DFT results

crystal & space group & theory & lowest optical-branch frequency at the BZ center (negative for an imaginary mode) [cm^-1] & mean linear thermal expansivity at 300 K [ppm/K] & heat-capacity-weighted average of the mode Grüneisen parameters at 300 K & heat capacity at 300 K under constant pressure [J/(mol K)] & entropy at 298.15 K [J/(mol K)] \\
\hline
zirconium niobium nitride Zr$_3$NbN$_4$ & Pm$\bar{3}$m & PET-OMAD-S (machine-learned potential) & 64.55 & 8.160 & 2.173 & 161.04 & 176.00 \\
rubidium oxide RbO & Immm & PET-OMAD-S (machine-learned potential) & 90.92 & 27.78 & 1.350 & 46.44 & 72.06 \\